## Rh2MnSi in P4/mmm
r2SCAN meta-GGA results
formation energy: -0.67 eV per atom

## Mg16PtZn12 in Cm
r2SCAN meta-GGA results
N(EF): 0.28 per eV per atom

## Bi2Pd5Sr (001) surface in Immm, 11.5 Å film
r2SCAN+SOC results
electronic density of states near the Fermi level (within about 0.2 eV): 0.524 states/eV per atom

## BaCuSe3Y in Cmcm, electron carriers
r2SCAN with spin–orbit coupling results
thermoelectric power at 600 K and a carrier density of 1e+18 cm⁻³: -525 μV/K
thermoelectric power at 600 K and a carrier density of 1e+19 cm⁻³: -329 μV/K
thermoelectric power at 600 K and a carrier density of 1e+20 cm⁻³: -148 μV/K

## S4Se4Sn3Ti in Pm
r2SCAN+rVV10 results
formation energy: -0.69 eV per atom

## CGeSi2 in Cmm2, +1% uniaxial strain along [001]
DFT (PBEsol) results
electronic density of states near the Fermi level (within about 0.4 eV): 0.082 states/eV per atom
strain energy per atom: 0.605 meV/atom
longitudinal stress in uniaxial tension (+) or compression (−): 1.473 GPa

## O11Tb2Te4 in C2/c
r2SCAN meta-GGA results
Fröhlich α (electrons): 3.74
polaron binding energy for electrons: 199 meV
Fröhlich coupling constant α for holes: 4.24
binding energy E_pol of a hole polaron: 229 meV
average longitudinal optical (LO) phonon energy: 50 meV

## F6Se in Im-3m, at 8 GPa
HSE06+BSE results
binding energy of the lowest Q = 0 exciton: 3.517 eV
lowest dipole-allowed exciton energy: 4.984 eV
refractive index at λ = 589 nm from the Bethe–Salpeter equation: 1.523